Calculated properties

crystal & space group & theory & energy above hull [meV/atom] & cohesive energy [eV/atom] & density [g/cm³] \\
\hline
C13H13ClCuN2O3 & P-1 & r²SCAN+rVV10 & 204 & 4.93 & 1.76 \\